First-principles data

We ran r²SCAN on Y2RhGa3 in P63/mmc and found that its occupation n_4p per Ga atom is 2.3 and its occupied Ga 4p band centre relative to E_F is -3.31 eV.
We ran r²SCAN on orthorhombic As4Pd4Y3 in Immm and found that its unscreened Drude plasma frequency ħω_p is 2.79 eV, its minimum unscreened ħω_p over polarizations is 1.93 eV, its energy of the lowest-lying plasmon is 14.37 eV, its total solar absorptance of an opaque surface is 54 %, its luminous transmittance T_lum for a 10 nm thin film is 28 % and its hyperbolic bandwidth is 0.00 eV.
When tetragonal Br2Cl4GeRb2 in I4/mmm is calculated with r2SCAN+rVV10, the mean Bader basin volume V_Bader of Rb is 27.0 Å³, the mean Bader basin volume V_Bader of Ge is 9.5 Å³, the mean Bader basin volume V_Bader of Br is 34.4 Å³ and the mean Bader basin volume V_Bader of Cl is 29.9 Å³.
We ran r²SCAN on Mn2Ga in I4/mmm and found that its total magnetic moment per atom is 0.00 Bohr magnetons per atom. When Mn2Ga (D022, I4/mmm) is measured, the saturation moment per atom is 0.47 μB.
We ran r²SCAN on orthorhombic BaO3SrZn in Cmcm and found that its ν of the strongest IR band is 251 1/cm, its highest infrared intensity among the vibrational modes is 1202 km/mol, its total IR intensity is 3324 km/mol and its maximum polar LO phonon wavenumber is 536 1/cm.
When orthorhombic AlHfMn in Imma is calculated with r²SCAN, the shear modulus is 87 GPa and the elastic modulus is 206 GPa.
We ran r²SCAN on RbC10 in Im-3 and found that its mean Bader basin volume V_Bader of Rb is 27.8 Å³ and its mean Bader basin volume V_Bader of C is 9.9 Å³.
We ran r2SCAN, for the best-conducting or the mean polarisation on hexagonal IrRh2 in P63/mmc and found that its ħω_p of the lowest plasmon (most conductive polarisation or polarisation average) is 8.99 eV.
When trigonal CaCu2F9 in P321 is calculated with r²SCAN, the in-plane (ab) hole effective mass is 14 m0.
When orthorhombic P4Pd3Pr2 in C222 is calculated with r²SCAN, the V/N is 18.5 Å³/atom.
We ran DFT-LDA on orthorhombic CuLiPt2 in Pmmm (fixed Pt2CuZn cell) and found that its near-Fermi-level density of states (DOS, window half-width ≈ 0.2 eV) is 0.798 states/eV per atom and its average electron speed at the Fermi level is 3.696 10⁵ m/s.
We ran r²SCAN on tetragonal Fe4Ir15Mn in P4/mmm and found that its Fermi-level density of states g(E_F) in the presence of SOC is 0.84 per eV per atom and its spin-orbit-corrected cohesive energy E_coh is 6.00 eV atom⁻¹.